At the r2SCAN+rVV10 level, 1L-antimonene on a Ta2Se electrode shows a W_ad (unrelaxed) of 0.303 J m⁻², an interface distance d of 3.40 Å, a work function Φ of the contact of 3.77 eV and a vacuum level with the sheet relative to that without it of 0.217 eV.
According to optPBE-vdW, TlHF2 in C2/m (remark: doubtful) has a harmonic mean of the directional hole effective masses of 3.148 m_e.